Task: estimate the r²SCAN result for NbPt2Al5 (space group Fmmm).
Answer: cell volume V (32 atoms) 489.5 Å³

Q: What does HISS give for tetragonal MgZrAg intermetallic (space group #129)?
A: The unit cell volume is 124.4 Å³ and the number of atoms in the cell is 6.

Q: What does r2SCAN+U give for monoclinic MgNi15Si8O32 (space group #12)?
A: The unit cell volume is 1046 Å³ and the number of atoms in the cell is 112.

Task: estimate the MACE-MPA-0+D3(BJ) (machine-learned potential) result for orthorhombic Zn4S3Se (space group #38).
Answer: volume of the conventional unit cell 324.9 Å³ and number of formula units Z 2

Task: estimate the GGA-PBEsol result for monoclinic CSi4 (space group #12).
Answer: conventional cell volume (20 atoms) 312.7 Å³

Task: estimate the GGA-PBE result for Ba4Hf2ZrPbO12 (space group I4/mmm).
Answer: cell volume 610.2 Å³ and number of formula units Z 2

Q: What does LAK give for cubic Tl2O3?
A: The conventional cell volume (Z = 16) is 1242 Å³.

Task: estimate the MACE-MPA-0 (machine-learned potential) result for HfTi2Fe3Al6 (space group Imm2).
Answer: unit cell volume (24 atoms) 339.5 Å³

Task: estimate the PET-OMAD-S (machine-learned potential) result for rhombohedral As2Ga2AlSb5 (space group #160).
Answer: cell volume (hexagonal axes) 915.1 Å³, number of formula units Z 3 and volume per atom 30.50 Å³

Q: What does r2SCAN+rVV10 give for tetragonal HfSI (space group #131)?
A: The conventional cell volume (Z = 4) is 311.9 Å³.

Q: What does GGA-PBE give for Nd2Zr2O7 (space group Fd-3m)?
A: The unit cell volume (88 atoms) is 1247 Å³ and the volume per atom is 14.17 Å³.

Task: estimate the PET-OMat-S (machine-learned potential) result for tetragonal Ni4In2Sn5Bi intermetallic (space group #111).
Answer: volume of the conventional unit cell 252.4 Å³ and number of formula units Z 1

Task: estimate the r2SCAN+rVV10 result for C4H8CdCl2N8 (space group P21/c).
Answer: unit cell volume 518.0 Å³ and number of formula units Z 2

Task: estimate the GGA-PBEsol result for In2Co3Ni3C2 (space group P-4m2).
Answer: unit cell volume (Z = 1) 110.1 Å³

Task: estimate the GGA-PBEsol result for LaHfBiO6 (space group P312).
Answer: cell volume 134.4 Å³ and number of formula units Z 1

Task: estimate the r²SCAN result for monoclinic InAl4SbP4 (space group #8).
Answer: conventional cell volume 461.6 Å³ and number of formula units Z 2